Computed values

According to DFT-r2SCAN, Rh$_2$V$_5$Nb (No. 115) has an elastic shear modulus of 108 GPa, a tensile modulus of 280 GPa, a Poisson ratio of 0.30, a ρ of 8.19 g/cm³, a bulk modulus B of 227 GPa and a universal anisotropic index of 0.34.
At the DFT-r2SCAN level, InZn$_4$Rh$_5$ (No. 123) shows an average Bader volume of Rh of 16.5 Å^3, an average Bader volume of Zn of 10.6 Å^3 and an average Bader volume of In of 14.1 Å^3.
According to DFT-r2SCAN, CdAlNpO6 (P-31c) has an E$_f$ of -2.46 eV per atom.
According to DFT-r2SCAN, Ga$_2$Au$_2$YSr (No. 164) has a shortest Au–Ga bond length of 2.64 Å, a shortest Y–Au bond length of 3.06 Å and a shortest Sr–Ga bond length of 3.45 Å.
According to r²SCAN+U, V4O9 (Pnma) has a density of states at the Fermi level of 0.099 per eV per atom.
According to DFT-HSE06, Sr$_3$BaS$_4$ (No. 65) has a high-frequency dielectric constant of 4.25, an optical refractive index of 2.06, a birefringence Δn of 0.001, a reflectance R (hν < E$_g$) of 0.120 and an electronic dipole polarizability of 28.4 Å³ per formula unit.
At the r²SCAN+SOC level, Li$_2$NaICl$_6$ (No. 1) shows a bandgap (r2SCAN, SOC included) of 2.26 eV.
At the r²SCAN+rVV10 level, PaCs$_3$Se$_3$ (No. 12) shows a ΔE$_{hull}$ of 98 meV atom⁻¹, an atomization energy per atom of 3.84 eV per atom, a ρ of 4.88 g/cm³ and a ΔE$_f$ with SOC of -1.362 eV per atom.